First-principles data

According to r2SCAN+U, tetragonal Mn3O4 (manganomanganic oxide) in I4_1/a, no. 88 has an electron band mass of 3.10 m₀.

According to DFT-r2SCAN, CaLa2S2F4 in I4/mmm has an electron band mass of 0.59 m₀.